rhombohedral BTO was studied in r²SCAN, where its S11 + S12 at 0 K equals 3.14 1/TPa, its elastic compliance S13 at 0 K equals -0.42 1/TPa and its elastic compliance S33 at 0 K equals 4.32 1/TPa.